Computed values

At the DFT-PBEsol level, ZnSnCl6 [No. 148] shows a unit cell volume (hexagonal axes) of 544.0 Å³ and a number of atoms in the cell of 24. According to DFT-r2SCAN, NbPdAuZn [P4mm] has a unit cell volume of 62.88 Å³ and a number of formula units Z of 1. According to revTPSS, Tl [No. 194] has a unit cell volume of 57.26 Å³ and a number of atoms in the cell of 2. According to DFT-r2SCAN, Cu15AgGa4 [P4/mmm] has a unit cell volume of 246.0 Å³ and a number of formula units Z of 1. At the DFT-r2SCAN level, PbHg4S3Se2 [No. 12] shows a unit cell volume of 461.5 Å³ and a number of formula units Z of 2. According to DFT-r2SCAN, LaIrGeSi2 [I4mm] has a unit cell volume of 187.7 Å³ and a number of formula units Z of 2. At the DFT-r2SCAN level, YNiPt2 [No. 194] shows a unit cell volume of 145.0 Å³ and a number of atoms in the cell of 8. According to DFT-PBEsol, IrBiTe [No. 31] has a unit cell volume of 144.9 Å³ and a number of atoms in the cell of 6. At the PET-OMAD-S (machine-learned potential) level, Ta4WC5 [No. 87] shows a unit cell volume of 216.1 Å³, a number of formula units Z of 2 and a volume per atom of 10.80 Å³. At the PET-OMat-S (machine-learned potential) level, TiNbW2C3 [No. 8] shows a unit cell volume (14 atoms) of 164.8 Å³. According to DFT-r2SCAN, Hg3TeSe2 [Cmc21] has a unit cell volume of 758.2 Å³ and a number of atoms in the cell of 24. At the DFT-PBEsol level, In2GaAs3 [No. 156] shows a unit cell volume (Z = 1) of 158.4 Å³ and a volume per atom of 26.40 Å³. At the r2SCAN+rVV10 level, Cs2SrI2Cl2 [No. 139] shows a unit cell volume of 604.2 Å³ and a number of formula units Z of 2. According to r2SCAN+U, Tl2U3SbO12 [C2/m] has a unit cell volume of 674.6 Å³, a number of atoms in the cell of 36 and a volume per atom of 18.74 Å³. At the DFT-HSE06 level, SrPbAlNbO6 [F-43m] shows a unit cell volume of 474.6 Å³, a number of formula units Z of 4 and a volume per atom of 11.87 Å³. At the DFT-r2SCAN level, ScRuP [No. 189] shows a unit cell volume of 134.0 Å³ and a number of formula units Z of 3.